Computed values

At the DFT (PBEsol) level, ThHfCl8 (I-4m2) (remark: doubtful: the cell and its end members may not have kept one structure) shows an alloy formation enthalpy from the I41/amd parent compounds ThCl4 and HfCl4 of 18.57 meV/atom.